DFT results

Y3NiGa2Al3 (P-62m, #189); r²SCAN; energy above the convex hull: 0.0 meV per atom; crystal binding energy relative to isolated atoms: 4.46 eV per atom; electronic DOS g(EF): 0.27 per eV per atom; Sommerfeld parameter γ from the bare DOS at EF: 5.67 mJ/(mol K²); mass density: 5.18 g/cm³